DFT results

| Compound | Symmetry | Theory | Remark | Magnetic moment [μB/formula unit] |
|---|---|---|---|---|
| A15 V3Si | Pm-3n | DFT (PBEsol) | - | 0.00 |
| CoMnSe3 | Pmn21 | r2SCAN+rVV10 | the magnetic order is undecided | 0.00 |
| tetragonal KBaScMoO6 | P4/nmm | DFT (r2SCAN) | - | 0.00 |
| tetragonal HfW2VO8 | P-4m2 | hybrid DFT (HSE06) | another spin order may be lower | 1.17 |
| Ca2RuBiO6 | C2/m | hybrid DFT (HSE06) | another spin order may be lower | 3.0 |
| CrFeCo4Ge2 | R-3m | DFT (PBE) | another spin order may be lower | 9.89 |
| tetragonal Cd8Zn23CoTe32 | P-42m | r2SCAN+rVV10 | - | 0.00 |
| tetragonal SrPbZrRuO6 | I-4 | vdW-DF-C09 | another spin order may be lower | 2.0 |
| rhombohedral Sr4AuN2I | R-3m | DFT (r2SCAN) | - | 0.00 |
| hexagonal ZrFeP | P-62m | DFT (PBE) | other calculations of this phase find no net moment | 1.17 |
| tetragonal La2FeRuAs2O2 | P-4m2 | DFT (r2SCAN) | - | 0.00 |
| rhombohedral MnHfF6 | R-3 | DFT (PBEsol) | other calculations of this phase find no net moment | 5.00 |
| trigonal MgZn7O8 | P3m1 | hybrid DFT (HSE06) | - | 0.00 |
| tetragonal BaTiO2F | P4/mmm | DFT (PBE) | - | 0.00 |
| triclinic Rb2Cd3NiF10 | P-1 | PBE+U | another spin order may be lower | 2.00 |
| Ti5TaOs4 | R-3m | DFT (r2SCAN) | - | 0.00 |
| Gd2CI | R-3m | DFT (r2SCAN) | - | 14.78 |
| rock-salt uranium antimonide | - | PBEsol+SOC | another spin order may be lower | 2.14 |
| cubic Tl3CrF6 | Fm-3m | r2SCAN+U | - | 0.00 |
| TbVB4 | Cmmm | DFT (r2SCAN) | 4f moments left out | 0.00 |
| triclinic MgBe2Cl6 | P-1 | r2SCAN+rVV10 | - | 0.00 |
| L21 ScPd2Ga | - | r2SCAN+rVV10 | - | 0.00 |
| orthorhombic KLi2Br3 | Cmc2_1 | DFT (r2SCAN) | - | 0.00 |
| rhombohedral Na2LiC16Te | R-3m | DFT (r2SCAN) | - | 0.00 |